crystal & space group & functional & remark & result \\
\hline
MgSc$_3$Co$_2$ & #123 & r²SCAN & - & volume of the unit cell 110.3 Å³; number of formula units Z 1 \\
ordered GaAs$_{0.8}$Sb$_{0.2}$ & #160 & PBE & - & volume of the unit cell (hexagonal axes, 30 atoms) 749.5 Å³ \\
Ti$_8$O$_{13}$ & #148 & r²SCAN & - & cell volume (hexagonal axes) 721.3 Å³; number of formula units Z 3 \\
UCuSb$_2$ & #11 & r2SCAN+rVV10 & - & cell volume V (8 atoms) 183.7 Å³ \\
TiSSe & #7 & r²SCAN & - & unit-cell volume 331.1 Å³; number of formula units Z 4 \\
Ba$_2$ZrSnO$_6$ & #123 & PBEsol & - & cell volume V (10 atoms) 144.1 Å³ \\
La$_2$Pt$_3$MnSi$_4$ & #115 & HSE06 & - & conventional cell volume (10 atoms) 184.1 Å³; volume per atom 18.41 Å³ \\
strontium lanthanum gallate & #107 & PBE+D3 & - & unit cell volume 188.1 Å³; number of formula units Z 2 \\
LiIn$_3$ & #194 & revPBE & - & volume of the conventional unit cell (8 atoms) 202.5 Å³; volume per atom 25.31 Å³ \\
MnCo$_2$Zn$_4$ & #166 & PBEsol & doubtful: the cells may differ in a second way, such as a distortion that only some of them made, so their differences needn't come from the stated change & conventional cell volume (hexagonal axes, 21 atoms) 255.0 Å³ \\
Ge$_3$Bi$_2$Se$_2$Te$_4$ & #160 & r2SCAN+rVV10 & - & conventional cell volume (hexagonal axes, Z = 3) 945.9 Å³ \\
La10Ge3Se7 & C2/m & r2SCAN+rVV10 & - & volume of the unit cell 1159 Å³; number of atoms in the cell 40 \\
Ca$_2$Zn$_3$Si & #69 & r²SCAN & - & volume of the conventional unit cell 994.6 Å³; number of atoms in the cell 48; volume per atom 20.72 Å³ \\
Y$_3$PtNi$_2$ & #123 & HSE03 & - & volume of the unit cell (6 atoms) 119.7 Å³; volume per atom 19.95 Å³ \\
TiCuAl & #194 & EAM (force field) & doubtful: it relaxed to a cell whose proportions differ from the given one's by over 8% & unit cell volume 94.67 Å³; number of atoms in the cell 6 \\
Mg2Al4ZrSiN8 & Pm & r²SCAN & - & conventional cell volume (64 atoms) 692.5 Å³ \\
Ba$_2$NiPdO$_5$ & #129 & r2SCAN+U & - & unit cell volume (Z = 2) 261.4 Å³; volume per atom 14.52 Å³ \\
KNa$_2$Pb & #225 & r²SCAN & - & unit cell volume (16 atoms) 519.2 Å³ \\
GdCuW$_2$O$_8$ & #2 & r2SCAN+U & - & unit cell volume (24 atoms) 301.7 Å³; volume per atom 12.57 Å³ \\
MgHf3ZrN5 & Cm & PBEsol & - & conventional cell volume 224.4 Å³; number of atoms in the cell 20 \\
Pt$_5$NiAu$_4$ & #123 & PBEsol & - & unit cell volume 153.2 Å³; number of formula units Z 1; volume per atom 15.32 Å³ \\
Ca2ZnRu2 & C2/m & r²SCAN & - & unit cell volume (10 atoms) 206.0 Å³; volume per atom 20.60 Å³ \\
Pb2Fe2OS2F2 & I4/mmm & PET-OMat-S (machine-learned potential) & - & unit-cell volume 311.2 Å³; number of atoms in the cell 18; volume per atom 17.29 Å³ \\
ZnCdC$_2$O$_6$ & #148 & PET-MAD-S 1.6 (machine-learned potential) & - & unit cell volume (hexagonal axes) 310.5 Å³; number of atoms in the cell 30 \\